Calculated properties

At the PET-OMat-S (machine-learned potential) level, ordered Cd$_{0.5}$Zn$_{0.5}$S$_{0.875}$Se$_{0.125}$ (space group P3m1) shows a volume of the conventional unit cell of 376.1 Å³, a number of atoms in the cell of 16 and a volume per atom of 23.50 Å³.

According to r2SCAN+rVV10, NbRuWTe$_6$ (space group P2$_1$) has a volume of the conventional unit cell (Z = 8) of 1894 Å³.

At the DFT-r2SCAN level, CuSiO (space group P2221) shows a volume of the conventional unit cell of 78.00 Å³ and a number of formula units Z of 2.

At the DFT-PBEsol level, Sc$_3$Bi$_2$Se (space group Immm) shows a volume of the conventional unit cell of 287.7 Å³, a number of formula units Z of 2 and a volume per atom of 23.98 Å³.

According to DFT-r2SCAN, MgZr$_4$Cu (space group P4/mmm) has a volume of the conventional unit cell of 127.6 Å³, a number of atoms in the cell of 6 and a volume per atom of 21.27 Å³.

At the DFT-r2SCAN level, TaMnFeGe (space group F$\bar{4}$3m) shows a volume of the conventional unit cell (Z = 4) of 202.6 Å³ and a volume per atom of 12.66 Å³.

At the DFT-HSE06 level, ZrIr (space group P4/mmm) shows a volume of the conventional unit cell (2 atoms) of 35.03 Å³.

At the DFT-r2SCAN level, MnFe3Rh4 (space group Im-3m) shows a volume of the conventional unit cell (16 atoms) of 217.6 Å³.

At the r2SCAN+D3(BJ)-ATM level, BaCuGa$_2$ (space group Cmcm) shows a volume of the conventional unit cell (16 atoms) of 359.5 Å³.

According to DFT-r2SCAN, GeSi$_8$C (space group R3m) has a volume of the conventional unit cell (hexagonal axes) of 551.6 Å³ and a number of atoms in the cell of 30.

According to DFT-PBEsol, Pb2ZrTiO6 (space group I4mm) has a volume of the conventional unit cell of 266.7 Å³, a number of atoms in the cell of 20 and a volume per atom of 13.33 Å³.

At the PET-MAD-S 1.6 (machine-learned potential) level, HfZrCu (space group I4mm) shows a volume of the conventional unit cell of 113.3 Å³ and a number of atoms in the cell of 6.

At the r2SCAN+U+rVV10 level, Cu$_2$Si$_2$O$_5$ (space group Aea2) shows a volume of the conventional unit cell of 484.9 Å³ and a number of atoms in the cell of 36.

According to r2SCAN+rVV10, Mn$_7$Ge$_3$ (space group I4/mmm) has a volume of the conventional unit cell (20 atoms) of 274.6 Å³.

At the PET-OMat-S (machine-learned potential) level, ordered BaAs$_{2.5}$P$_{0.5}$ (space group Cm) shows a volume of the conventional unit cell of 456.0 Å³ and a number of atoms in the cell of 16.

According to MACE-MPA-0 (machine-learned potential), MoCrC2S2 (space group P2/m) has a volume of the conventional unit cell (6 atoms) of 80.18 Å³ and a volume per atom of 13.36 Å³.

According to r2SCAN+rVV10, FrEuI$_3$ (space group Cmcm) has a volume of the conventional unit cell of 928.4 Å³ and a number of atoms in the cell of 20.

According to DFT-r2SCAN, LuSeF (space group P4/nmm) has a volume of the conventional unit cell (Z = 2) of 101.2 Å³.

At the DFT-r2SCAN level, La$_3$AgGeS$_7$ (space group P6$_3$) shows a volume of the conventional unit cell (24 atoms) of 559.8 Å³.

According to DFT-r2SCAN, ZrNbWN$_5$ (space group Pnma) has a volume of the conventional unit cell of 411.8 Å³, a number of formula units Z of 4 and a volume per atom of 12.87 Å³.

According to optB88-vdW, orthorhombic SiS$_2$ has a volume of the conventional unit cell (12 atoms) of 293.9 Å³.

At the PET-OMAD-S (machine-learned potential) level, La3ZrIr2Rh2 (space group P4mm) shows a volume of the conventional unit cell of 166.2 Å³ and a number of formula units Z of 1.

At the MACE-MPA-0 (machine-learned potential) level, CaLa$_3$As$_3$S (space group P$\bar{6}$m2) shows a volume of the conventional unit cell of 263.4 Å³ and a number of atoms in the cell of 8.

According to DFT-r2SCAN, IrCu$_3$ (space group P4/nmm) has a volume of the conventional unit cell of 98.08 Å³ and a number of formula units Z of 2.

At the r2SCAN+rVV10 level, FePd$_2$Te$_6$ (space group C2/m) shows a volume of the conventional unit cell of 441.9 Å³ and a number of atoms in the cell of 18.

At the DFT-r2SCAN level, TaMoC$_2$ (space group P4/mmm) shows a volume of the conventional unit cell of 43.00 Å³ and a number of formula units Z of 1.

At the DFT-PBEsol level, Gd2SiMoO8 (space group I-4) shows a volume of the conventional unit cell (Z = 2) of 283.7 Å³.

At the rVV10 level, Bi$_3$SbTe$_6$ (space group Cm) shows a volume of the conventional unit cell of 713.5 Å³, a number of formula units Z of 2 and a volume per atom of 35.67 Å³.

According to MACE-MPA-0+D3(BJ) (machine-learned potential), Ga$_2$SeS$_4$ (space group C2/m) has a volume of the conventional unit cell (Z = 2) of 313.6 Å³.

According to DFT-PBE, Ag2Se7S11 (space group P1) has a volume of the conventional unit cell (20 atoms) of 666.4 Å³.

At the MACE-MPA-0 (machine-learned potential) level, TaNbC2 (space group P-6m2) shows a volume of the conventional unit cell of 46.88 Å³ and a number of formula units Z of 1.

According to r2SCAN+D3(BJ), C$_{14}$H$_{20}$MnN$_2$S$_{10}$ (space group P$\bar{1}$) has a volume of the conventional unit cell (Z = 1) of 600.4 Å³.